Simulation summary

K2Si2O5 (Cc) by r2SCAN → elastic constant (C46) 5.5 GPa
BaNiAl6 (P4/mmm) by r2SCAN → mean Bader charge (Ba) 1.05 e, mean Bader charge (Ni) -2.72 e, mean Bader charge (Al) 0.28 e
AgTa2F12 (P-1) by r2SCAN+rVV10 → electron density of states mass 21 m_e, effective density of conduction states at 300 K 2.4e+21 per cm³, distance to the next conduction band of its spin 4.21 eV, distance to the conduction bottom of the other spin 4.23 eV, hole mass 35 m_e, hole mass within layers 24 m_e
FeVSbO₆ (P4₂nm) by r2SCAN+U and HSE06 (remark: signs depend on the cell's orientation) → piezoelectric stress coefficient (e15) 0.03 C/m², piezoelectric stress coefficient (e31) 0.19 C/m², piezoelectric stress coefficient (e33) 0.35 C/m²
Hf₆CoPd₂ intermetallic (Amm2) by PBEsol → lowest optical phonon at the zone centre (negative if imaginary) 46.21 cm⁻¹
silver zinc indium telluride AgZn₂InTe₄ (I4̄2m) by r2SCAN+rVV10 shifted to the HSE06 gap → refractive index at long wavelengths 2.86, electronic permittivity 8.20, refractive index at 589 nm 3.30, birefringence at long wavelengths 0.006, birefringence at 589 nm 0.034, onset of direct absorption at 1 per μm 1.59 eV
scandium germanide Sc₅Ge₃ (P6₃/mcm) by r2SCAN → volume 20 Å³/atom
cadmium zinc aluminum sulfide CdZn₃Al₈S₁₆ (R3m) by r2SCAN → energy of formation -1.2 eV/atom
SrTa2O6 (Pnma), at 600 K by r2SCAN → lattice thermal conductivity (a) 2.1 W/(m K), lattice thermal conductivity (b) 4.4 W/(m K), lattice thermal conductivity (c) 2.1 W/(m K)
Fr4K2BiSb (P-6m2) by HSE06 → computed least direct gap 0.47 eV, computed band gap with spin-orbit coupling 0.00 eV
RhZn2Al6 (P-62m), (10-10) surface, 18.4 Å film by r2SCAN+D3(BJ)-ATM → work function 4.5 eV
gallium aluminum telluride GaAlTe₂ (P6̄m2) by r2SCAN+rVV10 → shear modulus 16 GPa, Young's modulus 40 GPa